Calculated properties

Formula	Space group	Functional	Remark	Result
trigonal Co2Ag2In3Sb3	P3m1	r2SCAN	-	unit cell volume 212.8 Å³; number of formula units Z 1
tetragonal CuAuPt4	P4/mmm	r2SCAN	-	unit cell volume (6 atoms) 90.22 Å³
orthorhombic C3H10N2O2	Pna21	r2SCAN+rVV10	-	unit cell volume (Z = 4) 573.9 Å³
monoclinic SnPd2Mg2Sr2Ge3	C2	HISS	-	unit cell volume 436.5 Å³; number of formula units Z 2; volume per atom 21.82 Å³
Si2CGe	C2/m	GFN1-xTB (tight binding)	doubtful: a label or description may not fit the structure that was computed	unit cell volume (8 atoms) 141.6 Å³
rhombohedral AlIn2Sc2N5	R3m	PET-OMAD-S (machine-learned potential)	-	unit cell volume (hexagonal axes, 30 atoms) 334.2 Å³
α-GaLiO2	-	PBEsol	-	unit cell volume (hexagonal axes) 106.3 Å³; number of atoms in the cell 12
Mg2La	I41/amd	PET-OMat-S (machine-learned potential)	-	unit cell volume 338.7 Å³; number of formula units Z 4; volume per atom 28.22 Å³